Simulation summary

Task: estimate the PBEsol on HSE06 bands+SOC result for holes in Al2SbAs in P-4m2.
Answer: conductivity mass at 300 K (a) 0.33 m_e and conductivity mass at 300 K (c) 0.56 m_e